formula	space group	system	method	result
Mo1 O5 V1	P4/n, no. 85	O 1s core level	HSE06	core-level binding energy referenced to the VBM 527.87 eV
Ca1 F6 Ti1	Fm-3m, no. 225	Ti 2p core level, reference: titanium, in space group 194	r2SCAN	core-level binding energy referenced to the VBM 456.16 eV; ΔBE 2.36 eV; initial-state BE shift -1.16 eV; final-state screening contribution to the chemical shift 3.51 eV
rhombohedral LaOF	-	O 1s core level, reference: IrO2, in space group 136	r2SCAN	core-level binding energy referenced to the VBM 527.28 eV; ΔBE -2.72 eV; initial-state BE shift -4.21 eV; final-state screening contribution to the chemical shift 1.49 eV
Ag1 Al1 O6 Si2	C2/c, no. 15	O 1s core level	HSE06	core-level binding energy referenced to the VBM 528.72 eV
Ba2 In1 O6 Ru1	P-3m1, no. 164	In 3d core level, reference: indium, in space group 139	r2SCAN	core-level binding energy referenced to the VBM 443.04 eV; ΔBE -0.86 eV; initial-state BE shift -2.21 eV; final-state screening contribution to the chemical shift 1.35 eV
Li4Ta3NbO12	R3	O 1s core level	HSE06	core-level binding energy referenced to the VBM 526.23 eV
Ca2 Cr1 Nb1 O6	P2$_1$/c, no. 14	Cr 2p3/2 core level	HSE06	core-level binding energy referenced to the VBM 573.44 eV
Ba4Zr3TiO12	P4/mmm	Ti 2p core level, reference: titanium, in space group 194	r2SCAN	core-level binding energy referenced to the VBM 455.61 eV; ΔBE 1.81 eV; initial-state BE shift 0.17 eV; final-state screening contribution to the chemical shift 1.64 eV
orthorhombic inverse perovskite Ca$_3$GeO	Pnma, no. 62	Ge 3d core level, reference: germanium, in space group 227	r2SCAN	core-level binding energy referenced to the VBM 28.14 eV; ΔBE -1.22 eV; initial-state BE shift -1.32 eV; final-state screening contribution to the chemical shift 0.10 eV
zavaritskite (BiOF)	P4/nmm	F 1s core level	HSE06	core-level binding energy referenced to the VBM 679.66 eV
orthorhombic PbO	-	O 1s core level	HSE06	core-level binding energy referenced to the VBM 526.53 eV
Sr3YRhO6	R-3c	O 1s core level	HSE06	core-level binding energy referenced to the VBM 527.28 eV
CsFe2S3	Cmcm	Fe 2p3/2 core level	HSE06	core-level binding energy referenced to the VBM 705.96 eV
ilmenite-type ZnTiO$_3$	R-3, no. 148	O 1s core level, reference: IrO2, in space group 136	r2SCAN	core-level binding energy referenced to the VBM 527.92 eV; ΔBE -2.08 eV; initial-state BE shift -3.29 eV; final-state screening contribution to the chemical shift 1.21 eV
O5 Si2 Sr1	Cmce, no. 64	Sr 3d core level, reference: strontium, in space group 225	r2SCAN	core-level binding energy referenced to the VBM 131.91 eV; ΔBE -2.29 eV; initial-state BE shift -4.27 eV; final-state screening contribution to the chemical shift 1.99 eV
La3 N11 Si6	P4bm, no. 100	Si 2p core level, reference: silicon, in space group 227	r2SCAN	core-level binding energy referenced to the VBM 99.69 eV; ΔBE 0.90 eV; initial-state BE shift -0.42 eV; final-state screening contribution to the chemical shift 1.32 eV
alpha-MoO$_3$	-	Mo 3d5/2 core level	HSE06	core-level binding energy referenced to the VBM 228.81 eV
zinc-blende InP	-	P 2p core level, reference: CoP, in space group 62	r2SCAN	core-level binding energy referenced to the VBM 127.63 eV; ΔBE -1.87 eV; initial-state BE shift -2.19 eV; final-state screening contribution to the chemical shift 0.31 eV
Ni1 O3 Sr1	P6$_3$mc, no. 186	Sr 3d5/2 core level	r2SCAN+U	core-level binding energy referenced to the VBM 131.90 eV
stannite Cu$_2$CdGeTe$_4$	-	Ge 3d core level, reference: germanium, in space group 227	r2SCAN	core-level binding energy referenced to the VBM 30.12 eV; ΔBE 0.76 eV; initial-state BE shift 0.94 eV; final-state screening contribution to the chemical shift -0.18 eV
monoclinic AlNbO$_4$	-	O 1s core level	HSE06	core-level binding energy referenced to the VBM 526.62 eV
Ca2 N1 O3 P1	Pnma, no. 62	Ca 2p3/2 core level	HSE06	core-level binding energy referenced to the VBM 344.15 eV
chalcopyrite CuGaSe2	I-42d	Cu 2p3/2 core level	HSE06	core-level binding energy referenced to the VBM 929.65 eV
zircon-type ScVO$_4$	I4$_1$/amd, no. 141	V 2p core level, reference: vanadium, in space group 229	r2SCAN	core-level binding energy referenced to the VBM 514.28 eV; ΔBE 2.18 eV; initial-state BE shift 0.18 eV; final-state screening contribution to the chemical shift 2.00 eV